First-principles data

According to DFT-r2SCAN, a Sc5Si6(111) slab (Cmmm) has an E_vac − EF of 4.12 eV.
At the DD-RSH-CAM level, H vacancy in NaBH4 (P42/nmc) shows an ε(+1/0) − Ev of 5.72 eV, a donor ionization energy (+1/0) of 4.23 eV, an acceptor ionization energy (0/-1) of 6.90 eV and an Ec − ε(0/-1) of 3.04 eV.
According to DFT-r2SCAN, SrY(BO3)2 (R-3) has an absorptive part of the interband relative permittivity at 0.5 eV of 0.09, an absorptive part of the interband relative permittivity at 0.75 eV of 0.50, an absorptive part of the interband relative permittivity at 1 eV of 2.6, an absorptive part of the interband relative permittivity at 1.25 eV of 3.6, an absorptive part of the interband relative permittivity at 1.5 eV of 2.7 and an absorptive part of the interband relative permittivity at 2 eV of 0.99.
According to DFT-r2SCAN, NbRh7 (Fm-3m) has a formation energy from the elements of -0.26 eV atom⁻¹.